[HSE06 hybrid DFT] LiAgVF6 (P312, No. 149), at the lattice parameters of NaLiVF6: maximum spin magnetic moment on a single atom = 0.994 μ_B
[HISS] TiAgF6 (P-1), +1% biaxial strain in the (001) plane: maximum spin magnetic moment on a single atom = 0.767 μ_B, E_strained − E_unstrained = 0.174 meV per atom, average in-plane stress (tensile positive) = 0.087 GPa
[r2SCAN meta-GGA] CuAgAlFeS4 (I-4, No. 82), SL with (m, n) = (1, 1) (remark: not the ground state): maximum spin magnetic moment on a single atom = 3.616 μ_B
[M06-SX] Hg2MnZnS2Se2 (P1, No. 1), biaxially strained by +3% in the (001) plane: maximum spin magnetic moment on a single atom = 4.538 μ_B
[TASK] FeMoS4Cl (P4/nmm, No. 129): maximum spin magnetic moment on a single atom = 3.766 μ_B
[r2SCAN+rVV10] In2MnSnS4 (I-42m, No. 121): maximum spin magnetic moment on a single atom = 4.348 μ_B
[PBEsol+SOC] KNaMnH6 (F-43m, No. 216): maximum spin magnetic moment on a single atom = 3.038 μ_B, largest absolute orbital contribution to an atom's magnetic moment = 0.002 μ_B